DFT results

| Compound | Space group | Functional | Remark | Result |
|---|---|---|---|---|
| β-cobalt aluminide | - | PET-OMAD-S (machine-learned potential) | - | cell volume 22.48 Å³; number of atoms in the cell 2 |
| NbW3 | P4/mmm | DFT-HSE06 | - | cell volume V 64.79 Å³; number of formula units Z 1 |
| Sc6In3PN2 | C2/m, no. 12 | HSE12s | - | unit cell volume (24 atoms) 446.3 Å³ |
| CdGeO3 | R-3c | MACE-MPA-0 (machine-learned potential) | - | cell volume (hexagonal axes, Z = 6) 322.8 Å³ |
| BaSrCd4Sb4 | P2/m, no. 10 | DFT-PBE | - | volume of the conventional unit cell 323.9 Å³; number of atoms in the cell 10 |
| CaIn2O4 (calcium indate) | Fd-3m, no. 227 | DFT (LDA) | - | unit cell volume 774.4 Å³; number of formula units Z 8 |
| Ni (nickel) | Fm-3m, no. 225 | DFT-PBEsol | - | cell volume V 41.50 Å³; number of atoms in the cell 4; volume per atom 10.37 Å³ |
| SrGaB2S3O3 | P1, no. 1 | SevenNet-0 (machine-learned potential) | doubtful: it relaxed to a cell whose proportions differ from the given one's by over 8% | cell volume V 159.6 Å³; number of formula units Z 1 |
| YNbO4 (yttrium niobate) | P2_1, no. 4 | MACE-MPA-0+D3(BJ) (machine-learned potential) | - | unit-cell volume 146.7 Å³; number of atoms in the cell 12; volume per atom 12.23 Å³ |
| BeAg2GeSe4 | I-4, no. 82 | HISS+SOC | - | unit cell volume 365.8 Å³; number of formula units Z 2; volume per atom 22.86 Å³ |
| GeO (germanium monoxide) | P2_13, no. 198 | DFT (LDA) | - | cell volume 108.3 Å³; number of atoms in the cell 8 |
| Ba3AsN | P6_3/m, no. 176 | r²SCAN+rVV10 | - | conventional cell volume 300.6 Å³; number of atoms in the cell 10 |
| SrMg9Al2 | I41/amd | DFT-r2SCAN | - | cell volume (48 atoms) 1142 Å³; volume per atom 23.79 Å³ |
| CBr4 (carbon tetrabromide) | I-42m, no. 121 | rVV10 | - | unit cell volume 288.4 Å³; number of atoms in the cell 10 |
| SiGe3 | Imm2, no. 44 | PET-OMat-S (machine-learned potential) | - | unit-cell volume 365.9 Å³; number of formula units Z 4 |
| HfSiC2 | P3m1, no. 156 | PET-OMat-S (machine-learned potential) | - | unit cell volume (8 atoms) 106.2 Å³; volume per atom 13.27 Å³ |
| Cd3Zn2S3Se2 | R3m | Stillinger-Weber (force field) | - | volume of the unit cell (hexagonal axes) 720.6 Å³; number of formula units Z 3 |
| LiScTe2 | P-3m1, no. 164 | r²SCAN+rVV10 | - | volume of the conventional unit cell (Z = 1) 102.1 Å³ |
| NaLiCa4Sb2O2 | P4/mmm, no. 123 | r²SCAN+rVV10 | - | conventional cell volume 201.9 Å³; number of formula units Z 1 |
| SnSTe | F-43m, no. 216 | HISS | - | conventional cell volume (Z = 16) 1375 Å³ |
| TiMnRhSi | F-43m, no. 216 | SCAN | - | volume of the conventional unit cell 200.6 Å³; number of formula units Z 4; volume per atom 12.54 Å³ |
| Hf3CuAu2In3 | P-4m2, no. 115 | DFT-r2SCAN | - | volume of the unit cell 383.9 Å³; number of atoms in the cell 18 |
| HoPt3 | Pm-3m | r²SCAN+rVV10 | - | unit-cell volume 66.80 Å³; number of formula units Z 1 |
| 3C-silicon carbide | - | DFT-r2SCAN | - | unit cell volume 82.61 Å³; number of formula units Z 4; volume per atom 10.33 Å³ |
| HfRhPtMg | I-4m2, no. 119 | DFT-HSE06 | - | cell volume V (Z = 2) 130.3 Å³ |
| Zn4SSe2Te | P4/mmm, no. 123 | DFT-PBEsol | - | unit cell volume 151.6 Å³; number of formula units Z 1 |
| Ra3Cd2O3S2 | R3m, no. 160 | DFT-r2SCAN | - | volume of the unit cell (hexagonal axes) 751.5 Å³; number of atoms in the cell 30; volume per atom 25.05 Å³ |
| TiTaGe2Si2 | C2, no. 5 | DFT-PBE | - | unit cell volume (12 atoms) 184.0 Å³; volume per atom 15.33 Å³ |
| CdNiO2 | Pmmm | LAK | - | unit-cell volume 47.22 Å³; number of atoms in the cell 4 |
| Er5Ni2Te2 | Cmcm, no. 63 | DFT-r2SCAN | - | unit cell volume 866.5 Å³; number of formula units Z 4 |
| TaRhAgCu | F-43m, no. 216 | r²SCAN+rVV10 | - | unit cell volume 238.8 Å³; number of formula units Z 4 |
| WMoPt2 | Cmmm, no. 65 | DFT-r2SCAN | - | unit cell volume 122.2 Å³; number of formula units Z 2 |